First-principles data

CePa4 in P4/nmm, (001) surface by r²SCAN -> surface energy 1.1 J/m²
Ba2Pa6OsIr in Fm-3m, (110) surface by r²SCAN (remark: perhaps lowered by a distortion) -> surface energy 0.6 J/m²
tetragonal Ge1 Te1 Zr1 in P4/nmm, (100) face, film 3.8 angstroms in thickness by r²SCAN -> surface energy 0.8 J/m²
WC-type chromium monocarbide in P-6m2, (11-20) face, film 4.0 angstroms in thickness by GGA-PBEsol (remark: doubtful) -> surface energy 3.9 J/m²
rhombohedral titanium(III) oxide (Ti2O3) in R-3c, (0001) face, film 4.6 angstroms in thickness by LDA -> surface energy 1.6 J/m²
hexagonal barium disilicide (BaSi2) in P6/mmm, (11-20) face, film 16.4 angstroms in thickness by r²SCAN (remark: doubtful: it includes the strain energy of another functional's geometry) -> surface energy 0.3 J/m²
trigonal C1 N2 Nb1 Ti2 in P-3m1, (10-10) face, film 10.6 angstroms in thickness by PET-MAD-S 1.6 (machine-learned potential) -> surface energy 2.9 J/m²
tetragonal Bi1 P2 Sn1 Sr2 in P4mm, (110) face, film 12.6 angstroms in thickness by MACE-MPA-0 (machine-learned potential) -> surface energy 0.4 J/m²
hexagonal vanadium nitride (VN) in P63/mmc, (10-10) face, film 9.5 angstroms in thickness by r²SCAN (remark: doubtful: it includes the strain energy of another functional's geometry) -> surface energy 2.3 J/m²
orthorhombic Au5 Ba4 K1 in Cmcm, (010) face by GGA-PBE -> surface energy 0.3 J/m²
Cu2O in Pn-3m, (111) surface, 4.9 Å film by rigid-ion Morse (force field) -> surface energy 0.7 J/m²
ferroelectric LiTaO3 in R3c, (11-20) surface, 10.4 Å film by r²SCAN -> surface energy 1.4 J/m²